With hybrid DFT (HSE06), we obtain for LiFeHfSnO₆ [R3] (remark: not the ground state) a ΔHf of -2.3 eV per atom.

With DFT (r2SCAN), we obtain for In₄Ga₃AlP₈ [P4̄m2] an E_onset (α = 10 μm⁻¹) of 2.632 eV, a reflectivity R(λ = 589 nm) of 32.20 %, a refractive index at 589 nm of 3.614 and a 193 nm extinction coefficient of 2.625.

Calculations on AuRu(PO₄)₂ [P1̄] with DFT (r2SCAN) yield a K/G of 1.83, a longitudinal acoustic velocity of 4.64 km/s, a shear-wave speed cs of 2.61 km/s, an average sound velocity of 2.90 km/s, a Debye temperature θD of 370 K and a glass limit of κ_lat of 1.0 W/m·K.

Calculations on TiAuIn [P6₃/mmc] with DFT (r2SCAN) yield a Ti–Au nearest-neighbor distance of 2.67 Å and a minimum In–In interatomic distance of 2.99 Å.